Calculated properties

r²SCAN gives V2AlC (vanadium aluminum carbide) [R-3m] a net spin moment of 0.0 μ_B/atom.